{"formula": "tetragonal K2CdI2F2", "sg": "I4/mmm, no. 139", "xc": "r2SCAN+rVV10 shifted to the HSE06 gap", "long-wavelength index of refraction": 1.81, "ion-clamped dielectric constant": 3.28, "real refractive index (589 nm)": 1.85, "static electronic birefringence": 0.151, "birefringence Δn at 589 nm": 0.178, "constringence": 26}
{"formula": "hexagonal RbYSeS", "sg": "P6_3mc, no. 186", "xc": "r2SCAN+rVV10 shifted to the HSE06 gap", "long-wavelength index of refraction": 2.19, "ion-clamped dielectric constant": 4.81, "real refractive index (589 nm)": 2.31, "static electronic birefringence": 0.082, "birefringence Δn at 589 nm": 0.109, "constringence": 14}
{"formula": "tetragonal Li2Sc2Pd2PbSn", "sg": "P-4m2, no. 115", "xc": "r2SCAN shifted to the HSE06 gap", "long-wavelength index of refraction": 4.48, "ion-clamped dielectric constant": 20.1, "real refractive index (589 nm)": 4.54, "static electronic birefringence": 0.006, "birefringence Δn at 589 nm": 0.002, "photon energy hν at the 1 per micron onset of direct absorption [eV]": 1.08}
{"formula": "triclinic IrSi3P3", "sg": "P1, no. 1", "xc": "r2SCAN shifted to the HSE06 gap", "long-wavelength index of refraction": 3.76, "ion-clamped dielectric constant": 14.1, "real refractive index (589 nm)": 4.68, "static electronic birefringence": 0.336, "birefringence Δn at 589 nm": 0.708, "photon energy hν at the 1 per micron onset of direct absorption [eV]": 2.13}
{"formula": "monoclinic BaYCuSe3", "sg": "P2_1/m, no. 11", "xc": "r2SCAN+rVV10 shifted to the HSE06 gap", "long-wavelength index of refraction": 2.50, "ion-clamped dielectric constant": 6.25, "real refractive index (589 nm)": 2.71, "static electronic birefringence": 0.091, "birefringence Δn at 589 nm": 0.153, "photon energy hν at the 1 per micron onset of direct absorption [eV]": 2.32}
{"formula": "orthorhombic Li2CdSiO4", "sg": "Pnma, no. 62", "xc": "r2SCAN shifted to the HSE06 gap", "long-wavelength index of refraction": 1.70, "ion-clamped dielectric constant": 2.90, "real refractive index (589 nm)": 1.72, "static electronic birefringence": 0.024, "birefringence Δn at 589 nm": 0.026, "constringence": 47}
{"formula": "rhombohedral CaY2HfO6", "sg": "R3, no. 146", "xc": "r2SCAN shifted to the HSE06 gap", "long-wavelength index of refraction": 1.91, "ion-clamped dielectric constant": 3.64, "real refractive index (589 nm)": 1.94, "static electronic birefringence": 0.042, "birefringence Δn at 589 nm": 0.045, "constringence": 46}
{"formula": "distorted perovskite strontium hafnium sulfide", "xc": "r2SCAN shifted to the HSE06 gap", "long-wavelength index of refraction": 2.54, "ion-clamped dielectric constant": 6.47, "real refractive index (589 nm)": 2.76, "static electronic birefringence": 0.136, "birefringence Δn at 589 nm": 0.214, "photon energy hν at the 1 per micron onset of direct absorption [eV]": 2.50}
{"formula": "triclinic C6H24Ba2N2NiO24", "sg": "P-1, no. 2", "xc": "r2SCAN+U+rVV10 shifted to the HSE06 gap", "long-wavelength index of refraction": 1.59, "ion-clamped dielectric constant": 2.51, "real refractive index (589 nm)": 1.60, "static electronic birefringence": 0.171, "birefringence Δn at 589 nm": 0.181, "constringence": 55}
{"formula": "trigonal BaPaNbO6", "sg": "P-31c, no. 163", "xc": "r2SCAN shifted to the HSE06 gap", "long-wavelength index of refraction": 1.96, "ion-clamped dielectric constant": 3.85, "real refractive index (589 nm)": 2.01, "static electronic birefringence": 0.153, "birefringence Δn at 589 nm": 0.169, "constringence": 30}
{"formula": "orthorhombic CaIn2Se4", "sg": "Cccm, no. 66", "xc": "r2SCAN+rVV10 shifted to the HSE06 gap", "long-wavelength index of refraction": 2.61, "ion-clamped dielectric constant": 6.84, "real refractive index (589 nm)": 2.86, "static electronic birefringence": 0.265, "birefringence Δn at 589 nm": 0.341, "photon energy hν at the 1 per micron onset of direct absorption [eV]": 2.70}
{"formula": "monoclinic Cs3CrF6", "sg": "C2/m, no. 12", "xc": "r2SCAN+U shifted to the HSE06 gap", "long-wavelength index of refraction": 1.51, "ion-clamped dielectric constant": 2.29, "real refractive index (589 nm)": 1.52, "static electronic birefringence": 0.000, "birefringence Δn at 589 nm": 0.001, "constringence": 79}